[MS-B86bl] Sc6P2As3Sb (C2/m), Sn_P, substitution level 1/6: density of states within about 0.4 eV of the Fermi level = 0.214 states/eV per atom
[HSE06 hybrid DFT] Zr2TiMo3N6 (P312) (remark: without LO-TO splitting): highest zone-center phonon = 640 cm⁻¹
[r2SCAN meta-GGA] PdGaF5 (Immm): density = 4.78 g/cm³
[PET-OMat-S (machine-learned potential)] BaIrRhC2 (I-4m2): lowest optical phonon at the zone centre (negative if imaginary) = 47.28 cm⁻¹
[r2SCAN+rVV10] BaSb2 (P21/m) (remark: without LO-TO splitting): highest zone-center phonon = 166 cm⁻¹
[r2SCAN+rVV10] TiSiC2 (Pmm2): density = 3.693 g/cm³, mean distance to the nearest neighbour = 1.784 Å, lattice constant a = 2.574 Å, lattice constant b = 2.976 Å, lattice constant c = 5.867 Å, mean distance from the Ti site to its 4 nearest neighbours = 2.351 Å
[r2SCAN meta-GGA] CeMnO3 (Pnma), (100) surface: surface energy = 1.0 J/m²
[r2SCAN shifted to the HSE06 gap] K3Al2(PO4)3 (Pna21): onset of direct absorption at 1 per μm = 7.48 eV, theoretical onset above band gap = 1.19 eV, onset of direct absorption at 10 per μm = 8.83 eV, direct absorption at 589 nm = 0.00 per μm, efficiency of an ideal solar cell 0.5 μm thick by direct absorption = 0.0 %